With r2SCAN, we obtain for B4TaW3 (Pmm2) a plasma frequency of 6.33 eV, a rms Fermi velocity of 7.23 ×10⁵ m/s, a resistivity times mean free path of 9.43 ×10⁻¹⁶ Ω m², a lowest plasma frequency of 5.87 eV, a highest plasma frequency of 6.92 eV and a resistivity times mean free path along best axis of 7.36 ×10⁻¹⁶ Ω m².

With r²SCAN+rVV10, we obtain for Cl6CsRb2Sc (P21/c) an electron mass (along b) of 7.5 m_e, an electron mass (at 17° from a) of 7.6 m_e and an electron mass (at 17° from the normal to the ab plane) of 11 m_e.

With r2SCAN, we obtain for Al9Pt2Y (I41/amd) a states at the Fermi level of 0.37 per eV per atom.

Calculations on ordered Sc0.5Al0.5N (I41/amd) with PET-OMat-S (machine-learned potential) yield a volume of 10.1 Å³ per atom.

With r2SCAN, we obtain for AmF6Fr2Rb (R-3m) an electrons per atom (filled shells, Rb 4p) of 6.0, a band centre from the valence band top (filled shells, Rb 4p) of -10.48 eV, an electrons per atom (filled shells, Am 6d) of 1.0, a band centre from the valence band top (filled shells, Am 6d) of -5.48 eV, an electrons per atom (filled shells, Am 5f) of 6.2 and a band centre from the valence band top (filled shells, Am 5f) of -0.50 eV.

With LAK, we obtain for MgPt8 (I4/mmm) a calculated band gap of 0.00 eV.

Calculations on AuGaI3Br (P1) with r²SCAN+rVV10 yield an electron mass (at 8° from [1−10]) of 0.56 m_e, an electron mass (at 10° from the normal to the ab plane) of 0.99 m_e and an electron mass (at 8° from [110]) of 1.2 m_e.

Calculations on FeNiSnTi (F-43m) with r2SCAN yield a colour CIELAB (L*) of 75, a colour CIELAB (a*) of 0.00, a colour CIELAB (b*) of -2 and a colour CIELAB (C*) of 2.

Calculations on CaInCrF6 (P312) with HSE06 yield a volume of 18.2 Å³ per atom.

With rVV10, we obtain for Te-site Bi (BiTe) in AsTeU (P4/nmm) (1/8 substitution) (remark: doubtful: it includes the strain energy of another functional's geometry) a substitution energy of 1.47 eV.

Calculations on Sc4Ge2O (I4/mmm) with r2SCAN yield a compliances at 0 K (S11 + S12) of 4.51 1/TPa, a compliances at 0 K (S13) of -1.59 1/TPa and a compliances at 0 K (S33) of 7.36 1/TPa.

Calculations on ordered Sr0.5Ca0.5Ag5 (Pmmm) with r2SCAN yield a field gradient Vzz (Sr) of 4.45 ×10²¹ V/m², a field gradient's asymmetry (Sr) of 0.02, a quadrupole coupling size (Sr) of 32.8 MHz, a highest NQR line (Sr) of 5.46 MHz, a field gradient Vzz (Ca) of 2.29 ×10²¹ V/m² and a field gradient's asymmetry (Ca) of 0.01.